Task: estimate the r²SCAN result for Li₂Ca₆Sc₄O₁₁ [#164] (remark: the magnetic order is undecided).
Answer: magnetic moment 1.43 μB/formula unit

Task: estimate the r2SCAN+rVV10 result for AmI3 [Cmcm].
Answer: total magnetic moment 6.0 μB per formula unit

Q: What does r²SCAN give for AlTi₄Si₂N₈ [#160]?
A: The total spin moment per formula unit is 0.00 μB.

Task: estimate the r2SCAN+rVV10 result for Ti₂O₃(SO₄) [#72].
Answer: net moment 0.00 μB/formula unit

Q: What does HSE06 give for H₄FeMnO₄ [#10] (remark: not the ground state)?
A: The total magnetic moment is 9.0 μB per formula unit.

Q: What does HSE06 give for Sr₄CaO₅ [#166]?
A: The net magnetic moment is 0.00 μB/formula unit.

Task: estimate the AM05 result for CdCrMnO₄ [#15].
Answer: magnetic moment per formula unit 0.00 μB

Task: estimate the r2SCAN+U result for LiTiP2O7 [P21] (remark: the magnetic order is undecided).
Answer: total spin moment 1.00 μB/formula unit

Task: estimate the r²SCAN result for CoTi₂Cu₂ [#164] (remark: another spin order may be lower).
Answer: magnetic moment 1.69 μB/formula unit

Task: estimate the r2SCAN+rVV10 result for Mg5CoNi2O8 [P4/mmm] (remark: not the ground state).
Answer: magnetic moment 6.99 μB per formula unit

Q: What does r2SCAN+U give for Al₂Mo₃O₁₂ [#60]?
A: The total magnetic moment is 0.00 μB/formula unit.

Task: estimate the r²SCAN result for LiSrCrF6 [P-31c].
Answer: total magnetic moment per formula unit 3.00 μB